First-principles data

Calculations on CaAu2Zn3 (P6/mmm) with r2SCAN yield a volume of the conventional unit cell of 338.4 Å³ and a number of atoms in the cell of 18.
Calculations on cubic CsPbCl₃ with rev-vdW-DF2 yield a conventional cell volume of 180.9 Å³ and a number of atoms in the cell of 5.
Calculations on Ag₃SbO₄ (P4̄3n) with HSE06 yield a volume of the conventional unit cell (Z = 2) of 253.6 Å³.
Calculations on Ba2Nb5O9 (P4/mmm) with r2SCAN yield a conventional cell volume (16 atoms) of 213.9 Å³.
Calculations on defect stannite ZnIn₂Se₄ (I4̄2m) with r²SCAN+D3(BJ)-ATM yield a volume of the unit cell of 379.1 Å³, a number of formula units Z of 2 and a volume per atom of 27.08 Å³.
Calculations on BeGaPTe (R3m) with r²SCAN+rVV10 yield a volume of the conventional unit cell (hexagonal axes, Z = 3) of 254.2 Å³.
With HSE06, we obtain for WRu (Pmma) a unit cell volume (Z = 2) of 58.19 Å³.
With r2SCAN, we obtain for ScGaGeSiO₇ (P1) a unit cell volume of 123.9 Å³ and a number of atoms in the cell of 11.
With r2SCAN, we obtain for the titanium tantalum nitride Ti₇TaN₈ (Fm3̄m) a unit cell volume of 617.0 Å³ and a number of formula units Z of 4.
With r2SCAN, we obtain for MnCu4Ga (Cmmm) a unit cell volume of 148.9 Å³ and a number of formula units Z of 2.
Calculations on InGa₃AsBi₃ (Amm2) with AM05 yield a cell volume (Z = 2) of 504.3 Å³.
With r2SCAN, we obtain for Cu4C4N4TeSeS2 (Cm) a volume of the conventional unit cell of 610.8 Å³ and a number of formula units Z of 2.
Calculations on the Sc-Pt-Zn compound Sc₂Pt₂Zn₁₅ (R3̄m) with r2SCAN yield a unit-cell volume (hexagonal axes) of 855.0 Å³ and a number of formula units Z of 3.
Calculations on YZnGaO4 (R3m) with SevenNet-0 (machine-learned potential) yield a volume of the unit cell (hexagonal axes, 21 atoms) of 268.2 Å³.
With PBEsol, we obtain for wurtzite GaAs (P63mc) a unit cell volume (Z = 2) of 92.54 Å³.
With PBE, we obtain for the Y-Sc-Ni compound YScNi₂ (Fm3̄m) a volume of the unit cell (16 atoms) of 283.2 Å³.